Within HSE06, orthorhombic La₃As₂Se (Immm) is found to have a unit cell volume (12 atoms) of 348.1 Å³ and a volume per atom of 29.01 Å³.
NbSi3C4 (P3m1) was studied in PBEsol, where its unit-cell volume equals 90.18 Å³, its number of formula units Z equals 1 and its volume per atom equals 11.27 Å³.
Within CHGNet 0.3.0+D3(BJ) (machine-learned potential), TaNbO5 (Pm) (remark: doubtful) is found to have a cell volume (Z = 1) of 98.83 Å³.
Within PBEsol, ZnTe is found to have a volume of the unit cell (Z = 4) of 223.9 Å³.
NaCu3TiSe4 (P-43m) was studied in MACE-MPA-0 (machine-learned potential), where its unit cell volume (Z = 1) equals 208.0 Å³ and its volume per atom equals 23.11 Å³.
orthorhombic MgSn₂S₃ (Immm) was studied in HSE06, where its unit cell volume (12 atoms) equals 269.6 Å³.
MgB2GeN4 (I-42m) was studied in r²SCAN, where its conventional cell volume equals 135.4 Å³, its number of atoms in the cell equals 16 and its volume per atom equals 8.464 Å³.
Within PBEsol, orthorhombic Mg₂Pd₂Al (Immm) is found to have a cell volume (Z = 2) of 171.8 Å³ and a volume per atom of 17.18 Å³.
rhombohedral IrCuNi₂Al₄ (R3̄m) was studied in LDA, where its cell volume (hexagonal axes, 24 atoms) equals 290.2 Å³.
trigonal SrRhTeO₆ (P312) was studied in HSE06, where its unit cell volume equals 126.1 Å³ and its number of atoms in the cell equals 9.
Within r²SCAN, tetragonal YRh₄Ga₃ (P4/mmm) is found to have a unit-cell volume of 120.2 Å³, a number of formula units Z of 1 and a volume per atom of 15.03 Å³.
trigonal Ti₅Ru₇ (P3̄m1) was studied in PET-OMat-S (machine-learned potential), where its unit cell volume equals 185.7 Å³, its number of atoms in the cell equals 12 and its volume per atom equals 15.47 Å³.
AgNO3 (P21212) was studied in PET-OMAD-S (machine-learned potential), where its unit-cell volume (10 atoms) equals 129.7 Å³ and its volume per atom equals 12.97 Å³.
hexagonal LaNiLi (P6̄2m) was studied in PBE, where its volume of the unit cell equals 187.0 Å³ and its number of formula units Z equals 3.
trigonal LiInS₂ (P3̄m1) was studied in SevenNet-0 (machine-learned potential), where its volume of the conventional unit cell (Z = 1) equals 77.50 Å³ and its volume per atom equals 19.37 Å³.
Within r²SCAN, rhombohedral HfTiC₂ (R3̄m) is found to have a cell volume V (hexagonal axes) of 136.0 Å³ and a number of formula units Z of 3.
Within PBEsol, Sr2PbS4 (P21/m) is found to have a unit cell volume (Z = 2) of 374.5 Å³ and a volume per atom of 26.75 Å³.
Within EAM (force field), monoclinic Fe₃Pt₂Pd (P2/m) is found to have a conventional cell volume (Z = 1) of 77.62 Å³.
Within PET-OMAD-S (machine-learned potential), trigonal MgYAu₂Hg₂ (P3̄m1) is found to have a cell volume V of 123.7 Å³, a number of atoms in the cell of 6 and a volume per atom of 20.62 Å³.
Within MACE-MPA-0+D3(BJ) (machine-learned potential), trigonal HgInTeI (P3m1) is found to have a cell volume (Z = 1) of 145.3 Å³.
MoPt2Ge3 (Pmc21) was studied in PET-MAD-S 1.6 (machine-learned potential), where its unit-cell volume equals 191.6 Å³, its number of atoms in the cell equals 12 and its volume per atom equals 15.97 Å³.
Within r²SCAN, monoclinic WON (P2₁/c) is found to have a cell volume V of 134.2 Å³ and a number of formula units Z of 4.
monoclinic Ca₂Co₂Ge₂C (C2/m) was studied in r²SCAN, where its cell volume V equals 231.7 Å³ and its number of atoms in the cell equals 14.
rhombohedral ZnGeN₂ (R3m) was studied in PBEsol, where its unit cell volume (hexagonal axes, Z = 3) equals 138.3 Å³.